First-principles data

CdIn₄As₄S (R3m), aluminum in an interstitial position (Alᵢ) by a hydrogen-like model (on r2SCAN+rVV10's band mass) (remark: a hydrogen-like estimate) → donor ionization energy 0.00 eV, trap depth of the deepest defect level, relative to the nearest band edge 0.04 eV
monoclinic Ca₂Nb₂O₇, germanium on the niobium site (GeNb) by r2SCAN, against HSE06's band edges → donor ionization energy 3.15 eV, energy of the defect's acceptor level (E_VBM = 0) 1.46 eV, trap depth of the deepest defect level, relative to the nearest band edge 1.46 eV, defect luminescence band maximum 1.71 eV, classical barrier for nonradiative carrier capture 0.49 eV
Mg₃HgS₄ (P-43m), nitrogen on the sulfur site (NS) by r2SCAN, against HSE06's band edges → donor ionization energy 2.04 eV, energy of the defect's acceptor level (E_VBM = 0) 0.94 eV, trap depth of the deepest defect level, relative to the nearest band edge 0.94 eV, defect luminescence band maximum 1.48 eV, classical barrier for nonradiative carrier capture 0.83 eV
InAlSb2 (Pna21), interstitial H by r2SCAN+rVV10, against HSE06's band edges → donor ionization energy 0.84 eV, energy of the defect's acceptor level (E_VBM = 0) 0.38 eV, trap depth of the deepest defect level, relative to the nearest band edge 0.38 eV, H⁺ interstitial formation energy at the valence band edge 1.49 eV
CuGa₂TaN₄ (Pmn2₁), hydrogen in an interstitial position (Hᵢ) by r2SCAN, against HSE06's band edges → donor ionization energy 0.36 eV, energy of the defect's acceptor level (E_VBM = 0) 2.09 eV, trap depth of the deepest defect level, relative to the nearest band edge 0.36 eV, H⁺ interstitial formation energy at the valence band edge -0.21 eV
Cu₆Zn₃Sn₃Se₄S₈ (Cm), hydrogen in an interstitial position (Hᵢ) by r2SCAN, against HSE06's band edges → donor ionization energy 0.09 eV, trap depth of the deepest defect level, relative to the nearest band edge 0.09 eV, energy of the defect's acceptor level (E_VBM = 0) 0.83 eV, H⁺ interstitial formation energy at the valence band edge 0.99 eV